Computed values

We ran r2SCAN+U on Ca4Zn3FeSi8O24 [#1] and found that its B0 is 118 GPa.

We ran DFT (r2SCAN) on Hf2TaIn [#123] and found that its B0 is 123 GPa.

When ZrGaGe [#63] is calculated with DFT (r2SCAN), the B0 is 112 GPa.

We ran r2SCAN+rVV10 on Tl2Au2P2Se6 [#12] and found that its B0 is 30 GPa.

We ran r2SCAN+rVV10 on CsRbCd2Sb2 [#164] and found that its B0 is 25 GPa.

When Sr2HfZrAs4 [#10] is calculated with DFT (r2SCAN), the B0 is 74 GPa.

When Sc2NiSi2 [#12] is calculated with DFT (r2SCAN), the B0 is 125 GPa.

When lithium calcium borate [#2] is calculated with MACE-MPA-0+D3(BJ) (machine-learned potential), the B0 is 83 GPa.

We ran r2SCAN+U on Cu3MgFe8O16 [#115] and found that its B0 is 173 GPa.

We ran DFT (r2SCAN) on LaNiPt2Al4 [#166] and found that its B0 is 111 GPa.

When ZrTi2MoGe2 [P4mm] is calculated with DFT (r2SCAN), the B0 is 155 GPa.

When In6TeO12 [#148] is calculated with DFT (r2SCAN), the B0 is 171 GPa.

We ran MACE-MPA-0 (machine-learned potential) on Sc3Ru2Pt [#123] and found that its B0 is 148 GPa.

When Sr3LaBiSe3 [I-43m] is calculated with DFT (r2SCAN), the B0 is 45 GPa.

We ran DFT (r2SCAN) on CaLaPd4Ge2 [#187] and found that its B0 is 79 GPa.

When Rb6Ba4Cu12Se13 [Im-3] is calculated with r2SCAN+rVV10, the B0 is 38 GPa.